Simulation summary

Q: What does TM give for tetragonal Mg$_5$Se$_2$Te$_3$ (space group I$\bar{4}$m2) (-1.6% [001] uniaxial strain)?
A: The E(ε) − E(0) is 0.387 meV per atom and the uniaxial stress (+ tensile, − compressive) is -0.246 GPa.

Q: What does r²SCAN+U give for AcMo(PO4)2 (space group P-3)?
A: The electric field gradient V$_{zz}$ at P is -0.63 ×10²¹ V/m² and the electric field gradient asymmetry η at the phosphorus nucleus is 0.00.

Q: What does HSEsol give for perovskite KNiF$_3$?
A: The theoretical bandgap energy is 5.99 eV.
Measurements on it find a band gap of 6.2 eV (cubic perovskite, approximate value).

Task: estimate the LDA result for hexagonal Nb$_2$PtAl$_3$ (space group P6$_3$/mmc) (using the Nb$_2$NiAl$_3$ cell parameters).
Answer: average DOS within approximately ±0.4 eV of the Fermi level 0.367 states/eV per atom

Q: What does r²SCAN give for tetragonal KAu$_3$In$_4$ (space group P4/mmm)?
A: The mean Bader charge on potassium atoms is 0.77 e, the mean Bader charge on gold atoms is -0.94 e and the mean Bader charge on indium atoms is 0.51 e.

Task: estimate the r²SCAN+rVV10 result for trigonal Sn$_3$TeSe$_2$ (space group P$\bar{3}$m1).
Answer: shear modulus 32.4 GPa, Young's modulus 80.7 GPa, lateral contraction ratio ν 0.25, theoretical density 6.28 g/cc, bulk modulus (K) 52.7 GPa and universal elastic anisotropy index 2.1

Q: What does r²SCAN give for anti-CdI2-type Ti2O (space group P-3m1)?
A: The E$_f$ is -1.99 eV/atom.

Task: estimate the r²SCAN result for trigonal NbMo$_2$O$_8$ (space group P$\bar{3}$m1).
Answer: theoretical density 3.87 g/cc, energy relative to competing phases 77 meV per atom, cohesive energy 5.96 eV/atom and DOS at E$_F$ 0.29 per eV per atom

Task: estimate the r²SCAN, against HSE06's band edges result for the F interstitial (F$_\text{i}$) in kyanite-type Al$_2$GeO$_5$ (space group P$\bar{1}$).
Answer: acceptor ionization energy 2.52 eV

Task: estimate the HSE06 result for Ba2CoO3 (space group Immm) (remark: doubtful).
Answer: theoretical bandgap energy 2.14 eV

Task: estimate the r²SCAN result for orthorhombic Sc$_2$Pd$_3$PtGa$_2$ (space group Pmc2$_1$).
Answer: E$_f$ -0.94 eV/atom

Task: estimate the r²SCAN+DMFT at 600 K with a fixed double counting result for TiNbMn2 (space group Fm-3m) (double counting: fixed, bands: r2scan, kelvin: 600).
Answer: smaller of the magnetic-ion shares of the valence and conduction band edge states in DMFT, taken as 0 when no gap exists or a wide band sets it 0.00 %

Q: What does r²SCAN+rVV10 give for triclinic C$_{14}$H$_{16}$N$_2$O$_8$Zn (space group P$\bar{1}$)?
A: The m*$_e$ (∥ layers) is 2.7 m_0, the electron DOS effective mass is 3.7 m_0, the CB effective density of states at room temperature is 1.8e+20 cm^-3, the energy separation between the two lowest conduction bands is 1.33 eV, the hole mass is 1.2 m_0 and the in-plane m$_h$* is 0.81 m_0.

Q: What does r²SCAN give for La3Al3Ge2 (space group Cmcm)?
A: The density of states at the Fermi level is 0.57 per eV per atom.

Q: What does vdW-DF-cx give for hexagonal Ca$_2$PdCuP$_2$ (space group P$\bar{6}$m2)?
A: The E$_f$ is -0.98 eV/atom.

Q: What does r²SCAN+SOC give for electrons in Dy2CdGe2 (space group P4/mbm) (remark: The undoped crystal's own electrons and holes change the coefficient by 10 μV/K or more up to 10²¹ per cm³ at 300 K, up to 10²¹ at 600 K and up to 10²¹ at 900 K, and the second set's often at heavier doping and lower temperature too. Those values, of which some even have their sign reversed, hang on the overlap, and on giving electrons and holes the same relaxation time. r2SCAN can close a real gap. In the DFT code and without spin-orbit coupling, HSE06 gives these bands no gap)?
A: The thermopower S with 1e+18 carriers/cm³ at room temperature is 0 μV/K, the thermopower S with 1e+19 carriers/cm³ at room temperature is 0 μV/K, the thermopower S with 1e+20 carriers/cm³ at room temperature is 0 μV/K and the thermopower S with 1e+21 carriers/cm³ at room temperature is 2 μV/K.

Task: estimate the r²SCAN result for triclinic CaY$_2$Si$_3$O$_{10}$ (space group P$\bar{1}$).
Answer: bulk elastic modulus 97 GPa

Q: What does HSE06 give for rhombohedral Mg$_2$RuGa$_3$ (space group R$\bar{3}$m) (-2% (0001) biaxial strain)?
A: The theoretical bandgap energy is 0.00 eV.

Task: estimate the r²SCAN+rVV10 result for cubic BaAu$_3$As$_3$ (space group Pm$\bar{3}$n).
Answer: optical dielectric constant (real part, 633 nm) 4.1 and imaginary relative permittivity (2nk) at 633 nm 25

Task: estimate the r²SCAN+U result for triclinic Ca$_4$Ti$_4$O$_{11}$ (space group P1).
Answer: maximum local magnetic moment 0.69 μ_B, magnetization 0.00 T and lowest energy among non-FM spin configurations, referenced to FM -28 meV per magnetic atom

Q: What does r²SCAN+DMFT at 600 K with a fixed double counting give for monoclinic Co$_3$In$_2$O$_8$ (space group C2/m)?
A: The smaller of the magnetic-ion shares of the valence and conduction band edge states in DMFT, taken as 0 when no gap exists or a wide band sets it is 0.00 %.

Task: estimate the r²SCAN result for a neutral Al vacancy in Ca3Cu2Al7 (space group R-3m) (site 18h at 0.16 0.84 0.26, Al-rich) (remark: ends as Cu on Al's site beside a vacancy of Cu).
Answer: energy of formation with atoms fixed at their unrelaxed positions 1.70 eV and net magnetic moment change Δμ 0.0 μ_B

Q: What does vdW-DF3-opt1 give for tetragonal HfZrMoAu (space group P4mm)?
A: The E$_f$ is -0.39 eV/atom.

Q: What does r²SCAN give for MoPdPt4 (space group C2/m)?
A: The L* is 87, the colour parameter a* is -2, the b* (CIELAB color) is 0.00 and the CIELAB chroma is 2.